Computed values

With PET-OMat-S (machine-learned potential), we obtain for Fe2Ge3Mn [Cmmm] a lowest zone-center optical phonon frequency (negative if imaginary) of 139.7 1/cm.

With GGA-PBEsol, we obtain for t-O2Zr a lowest zone-center optical phonon frequency (negative if imaginary) of 117.5 1/cm, a Tr(κ_L)/3 at 300 K of 5.485 W/mK, a κ_L perpendicular to c at 300 K of 6.120 W/mK, a c-axis phonon thermal conductivity κ_ph at T = 300 K of 4.215 W/mK and a directionally averaged lattice thermal conductivity at 300 K without isotope scattering of 5.505 W/mK. As measured, it has a thermal conductivity of 2.5 W/(m K) (tetragonal, ceramic, 293 K, Y2O3-stabilised (Y-TZP)) and a thermal conductivity of 2.3 W/(m K) (TZP ceramic).

With GGA-PBEsol, we obtain for W2GeSi3 [Cm] a lowest zone-center optical phonon frequency (negative if imaginary) of 125.5 1/cm, a λ_ep of 0.105 and a mean free path l_e of conduction electrons at 300 K of 33.62 nm.

With r²SCAN, we obtain for AlMo2O8Tl [P-3m1] a lowest zone-center optical phonon frequency (negative if imaginary) of -27.71 1/cm.

Calculations on IrMo [P4/mmm] (keeping the VIr lattice) with r²SCAN yield a lowest zone-center optical phonon frequency (negative if imaginary) of 171.7 1/cm.

With HSE, we obtain for Cd2SeTe [I-42d] (at 1 GPa) a lowest zone-center optical phonon frequency (negative if imaginary) of 39.44 1/cm.

With GGA-PBEsol, we obtain for HfRuVN3 [Imm2] a lowest zone-center optical phonon frequency (negative if imaginary) of 53.71 1/cm.

Calculations on CdMgS2 [P3m1] with CHGNet 0.3.0+D3(BJ) (machine-learned potential) yield a lowest zone-center optical phonon frequency (negative if imaginary) of 36.57 1/cm.

With HSE, we obtain for TaTi5 [P-62m] a lowest zone-center optical phonon frequency (negative if imaginary) of 80.06 1/cm.

With r²SCAN, we obtain for CrCuTe4 [P2/m] a lowest zone-center optical phonon frequency (negative if imaginary) of 50.59 1/cm.

Calculations on AsPdSc [F-43m] with vdW-DF-cx yield a lowest zone-center optical phonon frequency (negative if imaginary) of 189.9 1/cm.

Calculations on ZnMoO4 [C2/c] with GGA-PBEsol yield a lowest zone-center optical phonon frequency (negative if imaginary) of -66.11 1/cm, a mean high-frequency relative permittivity of 5.496 and a polarization-averaged long-wavelength refractive index of 2.344.